Calculated properties

Formula & Symmetry & Method & Hyperbolic bandwidth [eV] & C* & Perceptual lightness L* & a* value & CIE b* & Minimum plasma energy over polarizations [eV] \\
\hline
Fe$_2$Co$_3$Si & Cmmm & DFT-r2SCAN & 0.00 & 1 & 77 & 0.00 & -1 & 5.24 \\
CrHf$_4$N$_5$ & R$\bar{3}$m & DFT-r2SCAN & 0.00 & 30 & 91 & -5 & 29.3 & 5.92 \\